First-principles data

With r2SCAN+rVV10, we obtain for Ag2Te3 (Immm) a bare intraband plasma frequency ħω_p of 6.24 eV, a minimum unscreened plasma energy over polarizations of 0.91 eV, a lowest-energy plasmon of 3.05 eV, an optical transparency window width ΔE above the plasmon of 0.00 eV, a Q_LSP (−ε′/ε″) at 633 nm of 2.5 and a percentage of solar radiation absorbed by an opaque slab of 33 %.

With DFT-r2SCAN, we obtain for Cu2PtSi (Imm2) a bare intraband plasma frequency ħω_p of 5.89 eV, a minimum unscreened plasma energy over polarizations of 5.76 eV, a lowest-energy plasmon of 18.29 eV, a Q_LSP (−ε′/ε″) at 633 nm of 0.32, a percentage of solar radiation absorbed by an opaque slab of 38 % and a T_lum (film thickness 10 nm) of 26 %.

With DFT-r2SCAN, we obtain for Cu3Se2 (R3m) a bare intraband plasma frequency ħω_p of 3.84 eV, a minimum unscreened plasma energy over polarizations of 3.70 eV, a lowest-energy plasmon of 1.63 eV, an optical transparency window width ΔE above the plasmon of 0.27 eV, a percentage of solar radiation absorbed by an opaque slab of 58 % and a T_lum (film thickness 10 nm) of 65 %.

With DFT-r2SCAN, we obtain for ZrPd14In (P4/mmm) a bare intraband plasma frequency ħω_p of 4.05 eV, a minimum unscreened plasma energy over polarizations of 3.62 eV, a Q_LSP (−ε′/ε″) at 633 nm of 0.33, a percentage of solar radiation absorbed by an opaque slab of 34 %, a T_lum (film thickness 10 nm) of 21 % and a hyperbolic bandwidth of 0.00 eV.

With DFT-r2SCAN, we obtain for Y2HfPt4Ga3 (P-4m2) a bare intraband plasma frequency ħω_p of 3.16 eV, a minimum unscreened plasma energy over polarizations of 2.15 eV, a lowest-energy plasmon of 14.54 eV, a Q_LSP (−ε′/ε″) at 633 nm of 0.04, a percentage of solar radiation absorbed by an opaque slab of 45 % and a T_lum (film thickness 10 nm) of 30 %.

Calculations on Sr3Cu2Ga9 (Immm) with DFT-r2SCAN yield a bare intraband plasma frequency ħω_p of 3.70 eV, a minimum unscreened plasma energy over polarizations of 2.97 eV, a lowest-energy plasmon of 12.93 eV, a Q_LSP (−ε′/ε″) at 633 nm of 0.19, a percentage of solar radiation absorbed by an opaque slab of 36 % and a T_lum (film thickness 10 nm) of 18 %.

With DFT-r2SCAN, we obtain for Y4ZnInO (Cmcm) a bare intraband plasma frequency ħω_p of 1.85 eV, a minimum unscreened plasma energy over polarizations of 1.63 eV, a lowest-energy plasmon of 12.37 eV, a Q_LSP (−ε′/ε″) at 633 nm of 0.19, a percentage of solar radiation absorbed by an opaque slab of 46 % and a T_lum (film thickness 10 nm) of 33 %.

With DFT-r2SCAN, we obtain for Rh2ZnAl8 (C2/m) a bare intraband plasma frequency ħω_p of 4.58 eV, a minimum unscreened plasma energy over polarizations of 3.94 eV, a lowest-energy plasmon of 17.74 eV, a percentage of solar radiation absorbed by an opaque slab of 39 %, a T_lum (film thickness 10 nm) of 15 % and a hyperbolic bandwidth of 0.00 eV.

Calculations on BaCuSn2 (Cmcm) with DFT-r2SCAN yield a bare intraband plasma frequency ħω_p of 3.83 eV, a minimum unscreened plasma energy over polarizations of 1.70 eV, a lowest-energy plasmon of 11.24 eV, a percentage of solar radiation absorbed by an opaque slab of 48 %, a T_lum (film thickness 10 nm) of 21 % and a hyperbolic bandwidth of 0.26 eV.

With DFT-r2SCAN, we obtain for Cu2ZrIn (P63/mmc) a bare intraband plasma frequency ħω_p of 3.54 eV, a minimum unscreened plasma energy over polarizations of 3.35 eV, a lowest-energy plasmon of 13.55 eV, a percentage of solar radiation absorbed by an opaque slab of 49 %, a T_lum (film thickness 10 nm) of 21 % and a hyperbolic bandwidth of 0.00 eV.

Calculations on Rh5Be7 (Immm) with DFT-r2SCAN yield a bare intraband plasma frequency ħω_p of 5.26 eV, a minimum unscreened plasma energy over polarizations of 4.68 eV, a lowest-energy plasmon of 23.50 eV, a percentage of solar radiation absorbed by an opaque slab of 41 %, a T_lum (film thickness 10 nm) of 24 % and a hyperbolic bandwidth of 0.00 eV.

Calculations on Eu2Tc2O7 (Fd-3m) with DFT-r2SCAN yield a bare intraband plasma frequency ħω_p of 0.58 eV, a lowest-energy plasmon of 13.34 eV, a percentage of solar radiation absorbed by an opaque slab of 80 %, a T_lum (film thickness 10 nm) of 76 % and an avg. Im ε_inter for λ from 800 to 2500 nm of 3.3.

Calculations on LiMgGe (Pmmn) with DFT-r2SCAN yield a bare intraband plasma frequency ħω_p of 5.57 eV, a minimum unscreened plasma energy over polarizations of 1.28 eV, a lowest-energy plasmon of 14.02 eV, a percentage of solar radiation absorbed by an opaque slab of 47 %, a T_lum (film thickness 10 nm) of 37 % and a hyperbolic bandwidth of 1.58 eV.

With DFT-r2SCAN, we obtain for YMo2Ge2C (P4/mmm) a bare intraband plasma frequency ħω_p of 3.87 eV, a minimum unscreened plasma energy over polarizations of 3.76 eV, a lowest-energy plasmon of 18.45 eV, a percentage of solar radiation absorbed by an opaque slab of 46 %, a T_lum (film thickness 10 nm) of 24 % and a hyperbolic bandwidth of 0.00 eV.

With DFT-r2SCAN, we obtain for Ba2PdAl7 (P-4m2) a bare intraband plasma frequency ħω_p of 3.86 eV, a minimum unscreened plasma energy over polarizations of 2.94 eV, a lowest-energy plasmon of 11.79 eV, a percentage of solar radiation absorbed by an opaque slab of 41 %, a T_lum (film thickness 10 nm) of 19 % and a hyperbolic bandwidth of 0.00 eV.

Calculations on Ba2Pd3PtIn4 (P-4m2) with DFT-r2SCAN yield a bare intraband plasma frequency ħω_p of 4.21 eV, a minimum unscreened plasma energy over polarizations of 2.93 eV, a lowest-energy plasmon of 10.19 eV, a Q_LSP (−ε′/ε″) at 633 nm of 0.81, a percentage of solar radiation absorbed by an opaque slab of 34 % and a T_lum (film thickness 10 nm) of 40 %.

With DFT-r2SCAN, we obtain for Mg2NiGa2 (C2/m) a bare intraband plasma frequency ħω_p of 6.04 eV, a minimum unscreened plasma energy over polarizations of 4.89 eV, a lowest-energy plasmon of 13.81 eV, a Q_LSP (−ε′/ε″) at 633 nm of 0.56, a percentage of solar radiation absorbed by an opaque slab of 31 % and a T_lum (film thickness 10 nm) of 27 %.

Calculations on Mg3Pt3Ga2 (P63/mcm) with DFT-r2SCAN yield a bare intraband plasma frequency ħω_p of 4.63 eV, a minimum unscreened plasma energy over polarizations of 4.51 eV, a lowest-energy plasmon of 13.51 eV, a Q_LSP (−ε′/ε″) at 633 nm of 1.4, a percentage of solar radiation absorbed by an opaque slab of 26 % and a T_lum (film thickness 10 nm) of 31 %.

With DFT-r2SCAN, we obtain for Ba4SrAl6 (P-6m2) a bare intraband plasma frequency ħω_p of 2.35 eV, a lowest-energy plasmon of 10.09 eV, a Q_LSP (−ε′/ε″) at 633 nm of 0.03, a percentage of solar radiation absorbed by an opaque slab of 47 %, a T_lum (film thickness 10 nm) of 31 % and a hyperbolic bandwidth of 0.00 eV.

Calculations on Y8P3Te4Se (R-3m) with r2SCAN+rVV10 yield a bare intraband plasma frequency ħω_p of 3.18 eV, a minimum unscreened plasma energy over polarizations of 2.14 eV, a lowest-energy plasmon of 16.35 eV, a percentage of solar radiation absorbed by an opaque slab of 59 %, a T_lum (film thickness 10 nm) of 56 % and a hyperbolic bandwidth of 0.59 eV.

Calculations on ZrPd9Sn2 (P4/mmm) with DFT-r2SCAN yield a bare intraband plasma frequency ħω_p of 2.90 eV, a minimum unscreened plasma energy over polarizations of 2.66 eV, a percentage of solar radiation absorbed by an opaque slab of 39 %, a T_lum (film thickness 10 nm) of 13 %, a hyperbolic bandwidth of 0.00 eV and an avg. Im ε_inter for λ from 800 to 2500 nm of 39.

With DFT-r2SCAN, we obtain for La5Ag2Au5 (C2/m) a bare intraband plasma frequency ħω_p of 2.97 eV, a minimum unscreened plasma energy over polarizations of 2.27 eV, a lowest-energy plasmon of 11.51 eV, a Q_LSP (−ε′/ε″) at 633 nm of 0.71, a percentage of solar radiation absorbed by an opaque slab of 37 % and a T_lum (film thickness 10 nm) of 39 %.

Calculations on Y3Zn2Ga7 (Cmmm) with DFT-r2SCAN yield a bare intraband plasma frequency ħω_p of 4.85 eV, a minimum unscreened plasma energy over polarizations of 3.49 eV, a lowest-energy plasmon of 13.99 eV, a Q_LSP (−ε′/ε″) at 633 nm of 0.03, a percentage of solar radiation absorbed by an opaque slab of 37 % and a T_lum (film thickness 10 nm) of 18 %.

With DFT-r2SCAN, we obtain for ordered Mg0.4Zn0.6 (Cmce) a bare intraband plasma frequency ħω_p of 5.25 eV, a minimum unscreened plasma energy over polarizations of 4.23 eV, a lowest-energy plasmon of 11.54 eV, a Q_LSP (−ε′/ε″) at 633 nm of 0.84, a percentage of solar radiation absorbed by an opaque slab of 24 % and a T_lum (film thickness 10 nm) of 13 %.